{"formula": "Sc3PdN", "sg": "Cmcm", "xc": "r²SCAN", "formation energy relative to the convex hull [meV/atom]": 80, "E_coh per atom [eV/atom]": 5.39, "DOS at the Fermi level [per eV per atom]": 0.60, "bare Sommerfeld coefficient [mJ/(mol K²)]": 7.05, "crystallographic density D_x [g/cm^3]": 5.09}
{"formula": "Zr4Cu3As8", "sg": "P-4m2", "xc": "r²SCAN", "formation energy relative to the convex hull [meV/atom]": 32, "E_coh per atom [eV/atom]": 4.56, "DOS at the Fermi level [per eV per atom]": 0.32, "bare Sommerfeld coefficient [mJ/(mol K²)]": 11.2, "crystallographic density D_x [g/cm^3]": 7.22}
{"formula": "CrPd12Bi3", "sg": "P4/mmm", "xc": "r²SCAN", "formation energy relative to the convex hull [meV/atom]": 10, "E_coh per atom [eV/atom]": 3.93, "DOS at the Fermi level [per eV per atom]": 0.36, "bare Sommerfeld coefficient [mJ/(mol K²)]": 13.4, "crystallographic density D_x [g/cm^3]": 12.21, "formation energy E_f calculated with spin–orbit coupling (SOC) [eV/atom]": -0.166}
{"formula": "BaZn2Ga2", "sg": "P4/nmm", "xc": "r²SCAN", "formation energy relative to the convex hull [meV/atom]": 37, "E_coh per atom [eV/atom]": 2.51, "DOS at the Fermi level [per eV per atom]": 0.40, "bare Sommerfeld coefficient [mJ/(mol K²)]": 4.75, "crystallographic density D_x [g/cm^3]": 6.17}
{"formula": "KVOF3", "sg": "Pnma", "xc": "r2SCAN+U", "molar heat capacity at constant volume at 50 K [J/(mol K)]": 28.2, "molar heat capacity at constant volume at 100 K [J/(mol K)]": 66.0, "molar heat capacity at constant volume at 200 K [J/(mol K)]": 106.2, "molar heat capacity at constant volume at 298 K [J/(mol K)]": 123.0, "molar heat capacity at constant volume at 600 K [J/(mol K)]": 141.0, "molar heat capacity at constant volume at 1000 K [J/(mol K)]": 146.4}
{"formula": "R-phase TiNi", "sg": "P-3", "xc": "r²SCAN", "formation energy relative to the convex hull [meV/atom]": 34, "DOS at the Fermi level [per eV per atom]": 0.70, "bare Sommerfeld coefficient [mJ/(mol K²)]": 3.28, "crystallographic density D_x [g/cm^3]": 6.64, "lab value": "TiNi (phase not stated): density 6.5 g/cm³ (296 K, Nitinol 55, 55 wt% Ni)"}
{"formula": "LaAg2Zn2", "sg": "I4/mmm", "xc": "r²SCAN", "formation energy relative to the convex hull [meV/atom]": 47, "E_coh per atom [eV/atom]": 2.78, "DOS at the Fermi level [per eV per atom]": 0.70, "bare Sommerfeld coefficient [mJ/(mol K²)]": 8.30, "crystallographic density D_x [g/cm^3]": 7.75}
{"formula": "VHfTaSe6", "sg": "R3", "xc": "PBEsol+DMFT", "Sommerfeld constant [mJ/(mol K²)]": 66.051}